DFT results

defect chalcopyrite ZnAl2Te4(100)/cubic ZnTe(100) by r2SCAN+rVV10 -> work of separation 1.30 J/m², shortest distance across 2.58 Å, interface dipole -0.324 eV
β-Mg2Si(111)/cubic Ge(111) by r2SCAN+rVV10 -> work of separation 1.20 J/m², shortest distance across 2.62 Å, interface dipole -1.69 eV
tetragonal ScPO4(110)/tetragonal KN3(101) by r2SCAN+rVV10 -> work of separation 0.835 J/m², shortest distance across 2.27 Å, interface dipole 1.32 eV
tetragonal InGaP2(100) [zincblende (110)]/cubic Lu2Ti2O7(110) by r2SCAN+rVV10 -> work of separation 0.422 J/m², shortest distance across 1.63 Å, interface dipole 0.0576 eV
Imma Ca3GeO(110) on P63/mmc InGaO3(0001) by r2SCAN+rVV10 -> work of separation 3.21 J/m², shortest distance across 2.22 Å, interface dipole -1.27 eV
hexagonal MoP(10-10)/tetragonal BaHI(001) by r2SCAN+rVV10 (remark: this method failed a lab check: work of separation) -> work of separation 0.263 J/m²
cubic AgBr(100)/orthorhombic RuP2(101) by r2SCAN+rVV10 -> work of separation 1.13 J/m², shortest distance across 2.45 Å, interface dipole -0.56 eV
cubic BN(110)/hexagonal WSe2(0001) by r2SCAN+rVV10 -> work of separation 0.33 J/m², shortest distance across 3.26 Å, interface dipole -0.05 eV
tetragonal BaSrTi2O6(110) [perovskite (100)]/tetragonal K2MgH4(001) by r2SCAN+rVV10 -> work of separation 1.68 J/m², shortest distance across 1.97 Å, interface dipole 2.17 eV
Pm-3m ScAl3(100) on Fm-3m Ir2P(100) by r2SCAN+rVV10 -> work of separation 6.62 J/m², shortest distance across 2.45 Å, contact potential -0.91 eV
CoAl(110) coating on AlN(10−10) (wurtzite structure) by r2SCAN+rVV10 (remark: this method failed its lab check) -> work of separation 2.18 J/m², work of adhesion (at most twice the metal's surface energy) 2.18 J/m², contact angle 101 degrees
body-centered cubic Nb(110)/rhombohedral Ba3As2O8(01-12) by r2SCAN+rVV10 (remark: this method failed a lab check: work of separation) -> work of separation 1.07 J/m²